{"compound": "TiNb16Cu", "space_group": "P-31m, trigonal", "method": "DFT-r2SCAN", "remark": "the magnetic order is undecided", "magnetization M [μB per atom]": 0.06}
{"compound": "ThRhSi3", "space_group": "I4mm, tetragonal", "method": "DFT-r2SCAN", "magnetization M [μB per atom]": 0.00}
{"compound": "RbGaO2", "space_group": "Fd-3m, cubic", "system": "-2% isotropic strain within the (001) plane", "method": "HSE06@PBE", "calculated band gap [eV]": 4.27}
{"compound": "HfNiBe2", "space_group": "Cmcm, orthorhombic", "method": "DFT-r2SCAN", "mean atomic volume [A^3/atom]": 12.1}
{"compound": "Hg2O", "space_group": "Cmcm, orthorhombic", "method": "r2SCAN+rVV10", "ΔE_f [eV per atom]": -0.26}
{"compound": "NbReS4", "space_group": "P-6m2", "system": "at 2 GPa", "method": "rev-vdW-DF2", "mean atomic volume [A^3/atom]": 17.6}
{"compound": "K2Ag2SnSe4", "space_group": "C222, orthorhombic", "method": "r2SCAN+rVV10", "ΔE_f [eV per atom]": -0.67}
{"compound": "LiCuO", "space_group": "I4/mmm", "method": "r2SCANh", "magnetization M [μB per atom]": 0.00}